First-principles data

NaAs₃O₄Br₂ (space group No. 38) by MACE-MPA-0 (machine-learned potential) -> formation energy from the elements -1.16 eV/atom
AgAu₇Ga₂Sb₂ (space group No. 139) by r²SCAN -> density of states at the Fermi level 0.40 per eV per atom
PbMgPuO₆ (space group No. 163) by r²SCAN -> density of states at the Fermi level 0.22 per eV per atom
KC6OF5·2H2O (space group C2/c) by r2SCAN+rVV10 -> computed band gap 2.77 eV
Ba₄Sr₂Au (space group No. 12) by r²SCAN -> V/N 56.6 Å³/atom
Na₃Mn₂TaS₆ (space group No. 12) by r2SCAN shifted to the HSE06 gap -> refractive index in the long-wavelength limit 2.69, electronic dielectric constant 7.24, refractive index at a wavelength of 589 nm 3.15, optical anisotropy Δn in the long-wavelength limit 0.419, birefringence at 589 nm 0.553, direct-transition absorption onset at α = 1 × 10⁴ cm⁻¹ 1.65 eV
CuGaS₂(110) [I4̄2d] grown on ZnS(110) [F4̄3m] by HSE06 (remark: this method missed its lab check) -> electron barrier from the substrate into the film -0.26 eV
LiPd₂ (space group No. 227), neutral vacant Li site, simulation box of 24 atoms by LAK -> DOS within ~0.4 eV of EF 0.490 states/eV per atom
Ba₂Au₄Sn₃Sb (space group No. 115) by r²SCAN -> average QTAIM charge of Ba 1.33 e, average QTAIM charge of Au -0.92 e, average QTAIM charge of Sn 0.33 e, average QTAIM charge of Sb 0.01 e
Al₆P₅Sb (space group No. 5), (100) facet, film thickness 5.9 Å by HSE06 -> surface EA 4.94 eV
Hf₂PdNi₃Al₂ (space group No. 156), (112̄0) facet, film thickness 4.1 Å by PBEsol -> DOS within ~0.2 eV of EF 0.758 states/eV per atom
Co₇(HPO₄)₄(PO₄)₂ (space group No. 2) by r2SCAN+U -> asymptotic Curie temperature -2.2 K